Computed values

We ran r2SCAN+rVV10 on C20H19Br (Pc) and found that its unit cell volume is 741.6 Å³, its number of formula units Z is 2 and its volume per atom is 9.270 Å³.